Simulation summary

Cd₂Na₄O₁₀Si₃ (C2/c), T = 600 K by r²SCAN → cubic-to-harmonic force ratio in percent at classical thermal displacements 22, percentage contribution of four-phonon processes to the scattering of heat-carrying phonons 26, off-diagonal contribution to lattice thermal conductivity in percent 51
In₂Te₄V (P-3m1), T = 600 K by r²SCAN+rVV10 → cubic-to-harmonic force ratio in percent at classical thermal displacements 29, percentage contribution of four-phonon processes to the scattering of heat-carrying phonons 17, off-diagonal contribution to lattice thermal conductivity in percent 2
BiBrCdSe₂ (Pnma), T = 300 K by r²SCAN+rVV10 → cubic-to-harmonic force ratio in percent at classical thermal displacements 20, percentage contribution of four-phonon processes to the scattering of heat-carrying phonons 9, off-diagonal contribution to lattice thermal conductivity in percent 25
Mn₂O₇PV (Cm), T = 300 K by r²SCAN+U → cubic-to-harmonic force ratio in percent at classical thermal displacements 14, percentage contribution of four-phonon processes to the scattering of heat-carrying phonons 19, off-diagonal contribution to lattice thermal conductivity in percent 15
Er₄FNa₅O₁₆Si₄ (I-4), T = 300 K by r²SCAN → cubic-to-harmonic force ratio in percent at classical thermal displacements 14, percentage contribution of four-phonon processes to the scattering of heat-carrying phonons 16, off-diagonal contribution to lattice thermal conductivity in percent 28
Li3Sr2C6O6N6F (P63/m), at 600 K by r²SCAN → cubic-to-harmonic force ratio in percent at classical thermal displacements 16, percentage contribution of four-phonon processes to the scattering of heat-carrying phonons 20, off-diagonal contribution to lattice thermal conductivity in percent 45
CaMg3(CO3)4 (R32), at 600 K by r²SCAN → cubic-to-harmonic force ratio in percent at classical thermal displacements 18
AlPSe3S (P1), at 300 K by r²SCAN+rVV10 → cubic-to-harmonic force ratio in percent at classical thermal displacements 16, percentage contribution of four-phonon processes to the scattering of heat-carrying phonons 10, off-diagonal contribution to lattice thermal conductivity in percent 1
As₂CaMg₂ (P-3m1), T = 300 K by r²SCAN → cubic-to-harmonic force ratio in percent at classical thermal displacements 18, percentage contribution of four-phonon processes to the scattering of heat-carrying phonons 7, off-diagonal contribution to lattice thermal conductivity in percent 1
GeSb (C2/m), at 600 K by r²SCAN+rVV10 → cubic-to-harmonic force ratio in percent at classical thermal displacements 23, percentage contribution of four-phonon processes to the scattering of heat-carrying phonons 13, off-diagonal contribution to lattice thermal conductivity in percent 2
Br₆InY (C2), T = 300 K by r²SCAN+rVV10 → cubic-to-harmonic force ratio in percent at classical thermal displacements 21, percentage contribution of four-phonon processes to the scattering of heat-carrying phonons 16, off-diagonal contribution to lattice thermal conductivity in percent 11
LiMoO2 (R-3m), at 600 K by r²SCAN+U → cubic-to-harmonic force ratio in percent at classical thermal displacements 25, percentage contribution of four-phonon processes to the scattering of heat-carrying phonons 16, off-diagonal contribution to lattice thermal conductivity in percent 13
As₃PSi₂Zn₂ (C2), T = 600 K by r²SCAN → cubic-to-harmonic force ratio in percent at classical thermal displacements 23, percentage contribution of four-phonon processes to the scattering of heat-carrying phonons 14, off-diagonal contribution to lattice thermal conductivity in percent 1
S₃Tl₂Zr (P2₁/m), T = 300 K by r²SCAN+rVV10 → cubic-to-harmonic force ratio in percent at classical thermal displacements 21, percentage contribution of four-phonon processes to the scattering of heat-carrying phonons 17, off-diagonal contribution to lattice thermal conductivity in percent 16
Hg₃S₄Tl₂ (C2/c), T = 300 K by r²SCAN+rVV10 → cubic-to-harmonic force ratio in percent at classical thermal displacements 24, percentage contribution of four-phonon processes to the scattering of heat-carrying phonons 20, off-diagonal contribution to lattice thermal conductivity in percent 29
CsS₄SiTb (P2₁2₁2₁), T = 600 K by r²SCAN+rVV10 → cubic-to-harmonic force ratio in percent at classical thermal displacements 24, percentage contribution of four-phonon processes to the scattering of heat-carrying phonons 17, off-diagonal contribution to lattice thermal conductivity in percent 25